Computed values

We ran DFT-r2SCAN on Ba5Rh2Au2 (Cmce) and found that its electrons per atom (filled shells, Ba 5p) is 6.0, its band centre from the Fermi level (filled shells, Ba 5p) is -13.91 eV, its electrons per atom (filled shells, Rh 4d) is 9.0, its band centre from the Fermi level (filled shells, Rh 4d) is -1.46 eV, its electrons per atom (filled shells, Au 5d) is 9.9 and its band centre from the Fermi level (filled shells, Au 5d) is -4.63 eV.
We ran HSE06+D3 on trigonal BrClNa2Rb2Sb2Sn2 (P-3m1) and found that its computed band gap is 1.71 eV.
When trigonal CrITe (P3m1) is calculated with r2SCAN+rVV10, the electron mass (in the ab plane) is 0.66 m_e and the electron mass (along c) is 1.0 m_e.
We ran DFT-r2SCAN on cubic B12SrY (Fm-3m) and found that its states at the Fermi level per eV per atom of its element (Sr 4d) is 0.083, its states at the Fermi level per eV per atom of its element (Y 4d) is 0.38 and its states at the Fermi level per eV per atom of its element (B 2p) is 0.037.
When Si at the As position in orthorhombic As3Ge3Rb (Pnma) (Wyckoff site 4c, atomic coordinates 0.04, 0.25, 0.87) is calculated with DFT-HSE06, the transition level above valence band (0/-1) is 0.06 eV and the transition level below conduction band (0/-1) is 1.16 eV.
When YPdGa (Pnma) is calculated with DFT-r2SCAN, the highest phonon energy is 26 meV.
We ran DFT-r2SCAN on tetragonal PtS (P4_2/m) and found that its mean static permittivity is 16.7, its mean polar phonon is 20 meV and its mean phonon is 30 meV.
We ran DFT-PBEsol on Cd substituting for In in Zr4InN2 (Cmcm) (1 in 4) (remark: doubtful: it relaxed to a cell whose proportions differ from the given one's by over 8%) and found that its substitution energy is 0.39 eV.
When rhombohedral As2CaIn2 (R-3m) (evaluated at temperature T = 300 K) is calculated with r2SCAN+rVV10, the frequency below which heat is carried in 100 nm grains (50%) is 57 cm-1 and the frequency below which heat is carried in 100 nm grains (90%) is 157 cm-1.
When monoclinic H2O4Te (P2_1/c) is calculated with r2SCAN+rVV10, the electrons per atom (filled shells, H 1s) is 0.3, the band centre from the valence band top (filled shells, H 1s) is -6.05 eV, the electrons per atom (filled shells, Te 5s) is 0.7, the band centre from the valence band top (filled shells, Te 5s) is -10.27 eV, the electrons per atom (filled shells, Te 5p) is 1.3 and the band centre from the valence band top (filled shells, Te 5p) is -5.98 eV.
When trigonal As2MgZn2 (P-3m1) (evaluated at temperature T = 300 K) is calculated with DFT-r2SCAN, the lattice thermal conductivity is 2.4 W/(m K), the isotopically pure lattice thermal conductivity is 2.4 W/(m K), the lattice thermal conductivity in 100 nm grains is 1.9 W/(m K), the lattice thermal diffusivity is 1.2 mm²/s, the isochoric heat capacity is 2.08 MJ/(m³ K) and the heat capacity weighted anharmonic linewidth percent of frequency is 5.7.
When MnAu14Al (P4/mmm) is calculated with DFT-r2SCAN, the mean Bader basin volume (Mn) is 11.0 Å³, the mean Bader basin volume (Au) is 18.3 Å³ and the mean Bader basin volume (Al) is 7.9 Å³.